Simulation summary

Ti3Te (space group P21/m) was studied in r2SCAN meta-GGA, where its energy above hull equals 67 meV/atom, its cohesive energy equals 4.46 eV/atom, its states at Fermi level equals 0.63 per eV per atom, its unenhanced Sommerfeld coefficient equals 5.92 mJ/(mol K²), its density equals 6.02 g/cm³ and its formation energy with spin-orbit coupling equals -0.371 eV/atom.

Within r2SCAN meta-GGA, IrFeNb14 (space group P4/mmm) is found to have an energy above hull of 29 meV/atom, a cohesive energy of 6.47 eV/atom, a states at Fermi level of 0.82 per eV per atom, an unenhanced Sommerfeld coefficient of 30.7 mJ/(mol K²), a density of 9.32 g/cm³ and a formation energy with spin-orbit coupling of -0.103 eV/atom.

Al3Mn (space group I4/mmm) was studied in r2SCAN meta-GGA, where its energy above hull equals 4 meV/atom, its cohesive energy equals 3.72 eV/atom, its states at Fermi level equals 0.40 per eV per atom, its unenhanced Sommerfeld coefficient equals 3.72 mJ/(mol K²) and its density equals 3.92 g/cm³. In experiments on Al3Mn (phase not stated), the density is 3.896 g/cm³ (X-ray).

Mg2LaGe2 (space group I4/mmm) was studied in r2SCAN meta-GGA, where its energy above hull equals 18 meV/atom, its cohesive energy equals 3.65 eV/atom, its states at Fermi level equals 0.44 per eV per atom, its unenhanced Sommerfeld coefficient equals 5.25 mJ/(mol K²) and its density equals 4.93 g/cm³.

Within r2SCAN meta-GGA, YbLiSe2 (space group P63/mmc) is found to have an energy above hull of 82 meV/atom, a cohesive energy of 3.86 eV/atom, a states at Fermi level of 0.56 per eV per atom, an unenhanced Sommerfeld coefficient of 5.32 mJ/(mol K²), a density of 6.00 g/cm³ and a formation energy with spin-orbit coupling of -1.717 eV/atom.

Within r2SCAN meta-GGA, Ni6Zr5Sc (space group Immm) is found to have an energy above hull of 112 meV/atom, a cohesive energy of 5.38 eV/atom, a states at Fermi level of 0.85 per eV per atom, an unenhanced Sommerfeld coefficient of 24.1 mJ/(mol K²) and a density of 7.30 g/cm³.

Within r2SCAN meta-GGA, Os3Tl2LiO12 (space group R-3m) is found to have an energy above hull of 58 meV/atom, a cohesive energy of 4.67 eV/atom, a states at Fermi level of 0.13 per eV per atom, an unenhanced Sommerfeld coefficient of 5.6 mJ/(mol K²), a density of 7.49 g/cm³ and a formation energy with spin-orbit coupling of -1.083 eV/atom.

PdSc3N (space group Pm-3m) was studied in r2SCAN meta-GGA, where its energy above hull equals 86 meV/atom, its cohesive energy equals 5.38 eV/atom, its states at Fermi level equals 0.80 per eV per atom, its unenhanced Sommerfeld coefficient equals 9.45 mJ/(mol K²) and its density equals 5.07 g/cm³.

Within r2SCAN meta-GGA, SnIn3Ir (space group C2/m) is found to have an energy above hull of 126 meV/atom, a cohesive energy of 3.62 eV/atom, a states at Fermi level of 0.50 per eV per atom, an unenhanced Sommerfeld coefficient of 5.85 mJ/(mol K²), a density of 9.03 g/cm³ and a formation energy with spin-orbit coupling of -0.100 eV/atom.

Within r²SCAN+rVV10, BiHgN (space group C2/m) is found to have an energy above hull of 152 meV/atom, a cohesive energy of 2.56 eV/atom, a states at Fermi level of 0.04 per eV per atom, an unenhanced Sommerfeld coefficient of 0.24 mJ/(mol K²), a density of 7.56 g/cm³ and a formation energy with spin-orbit coupling of 0.128 eV/atom.

SnZnSc4N2 (space group P-6m2) was studied in r2SCAN meta-GGA, where its energy above hull equals 137 meV/atom, its cohesive energy equals 5.07 eV/atom, its states at Fermi level equals 0.58 per eV per atom, its unenhanced Sommerfeld coefficient equals 10.96 mJ/(mol K²), its density equals 4.97 g/cm³ and its formation energy with spin-orbit coupling equals -1.264 eV/atom.

Al4TiSc5 (space group P4/mmm) was studied in r2SCAN meta-GGA, where its energy above hull equals 40 meV/atom, its cohesive energy equals 4.29 eV/atom, its states at Fermi level equals 0.48 per eV per atom, its unenhanced Sommerfeld coefficient equals 11.4 mJ/(mol K²) and its density equals 3.22 g/cm³.

Within r²SCAN+U, MnAg3Cl6 (space group P21/c) is found to have an energy above hull of 29 meV/atom, a states at Fermi level of 0.27 per eV per atom, an unenhanced Sommerfeld coefficient of 6.4 mJ/(mol K²) and a density of 4.46 g/cm³.

Within r2SCAN meta-GGA, Pd4SrBaGe2 (space group P-6m2) is found to have an energy above hull of 60 meV/atom, a cohesive energy of 4.18 eV/atom, a states at Fermi level of 0.51 per eV per atom, an unenhanced Sommerfeld coefficient of 9.52 mJ/(mol K²) and a density of 7.30 g/cm³.

RuZrMgSc (space group P4mm) was studied in r2SCAN meta-GGA, where its energy above hull equals 58 meV/atom, its cohesive energy equals 4.78 eV/atom, its states at Fermi level equals 0.45 per eV per atom, its unenhanced Sommerfeld coefficient equals 4.28 mJ/(mol K²) and its density equals 5.44 g/cm³.

Within r2SCAN meta-GGA, PdRh4V5 (space group P4/mmm) is found to have an energy above hull of 50 meV/atom, a cohesive energy of 5.29 eV/atom, a states at Fermi level of 0.90 per eV per atom, an unenhanced Sommerfeld coefficient of 21.2 mJ/(mol K²) and a density of 9.45 g/cm³.